DFT results

Formula, Space group, Theory, Density [g/cm3], E_compound − E_competing phases [meV/atom], E_coh [eV per atom]
TlMo3S3, P63/m, r²SCAN, 6.54, -30, 4.66